First-principles data

tetragonal CuAl2 (space group P4/mmm, tetragonal) | DFT (LDA) | volume of the conventional unit cell 46.38 Å³ | number of formula units Z 1 | volume per atom 15.46 Å³